Formula & Symmetry & Functional & Result \\
\hline
NbSiO$_{4}$ & #3 & r2SCAN meta-GGA & cell volume (18 atoms) 311.4 Å³ \\
Re$_{4}$TiZr & #186 & PET-OMat-S (machine-learned potential) & unit-cell volume 204.1 Å³; number of formula units Z 2; volume per atom 17.01 Å³ \\
KCP & Cc & GGA-PBEsol & cell volume 367.0 Å³; number of formula units Z 4 \\
Hf2GaO & Cm & r2SCAN meta-GGA & conventional cell volume 122.5 Å³; number of formula units Z 2; volume per atom 15.31 Å³ \\
ReVLa$_{2}$O$_{6}$ & #14 & r2SCAN meta-GGA & unit cell volume 252.2 Å³; number of atoms in the cell 20 \\
SnCdAg$_{2}$Se$_{2}$Te$_{2}$ & #5 & PET-OMat-S (machine-learned potential) & unit cell volume 508.7 Å³; number of formula units Z 2 \\
cubic cadmium fluoride & - & AM05 & unit-cell volume 158.0 Å³; number of atoms in the cell 12 \\
AlGaSbAs & #6 & PET-OMAD-S (machine-learned potential) & unit cell volume (8 atoms) 205.9 Å³ \\
silver iodate & #29 & r2SCAN meta-GGA & cell volume V 626.8 Å³; number of formula units Z 8 \\
Sn$_{2}$PdSc$_{6}$ & #189 & r2SCAN meta-GGA & cell volume V (Z = 1) 204.0 Å³; volume per atom 22.67 Å³ \\
PtMgGd & #189 & r2SCAN meta-GGA & unit-cell volume (Z = 3) 194.3 Å³ \\
orthorhombic perovskite lanthanum gallate & - & SevenNet-l3i5 (machine-learned potential) & volume of the unit cell 244.6 Å³; number of formula units Z 4 \\
Al$_{4}$InNAs$_{4}$ & #44 & SevenNet-0 (machine-learned potential) & unit cell volume (20 atoms) 431.6 Å³ \\
CeCrAs$_{2}$O$_{8}$ & #147 & r2SCAN+U & unit cell volume 152.9 Å³; number of formula units Z 1; volume per atom 12.74 Å³ \\
In$_{2}$CaP$_{2}$ & #194 & HSE06+D3 & cell volume V (Z = 2) 236.0 Å³ \\
In$_{2}$AuTi & #123 & vdW-DF3-opt1 & unit cell volume 75.55 Å³; number of atoms in the cell 4 \\